First-principles data

| Compound | Symmetry | Functional | Result |
|---|---|---|---|
| F₅IrNa | C2/c | r2SCAN | E above hull 6 meV per atom; crystal binding energy relative to isolated atoms 3.89 eV atom⁻¹; ρ 5.01 g/cm3; formation energy with SOC -2.111 eV atom⁻¹; cohesive energy with SOC 3.81 eV atom⁻¹ |
| NiPt₂ | I4/mmm | MEAM (force field) | average volume per atom 13.7 A^3/atom |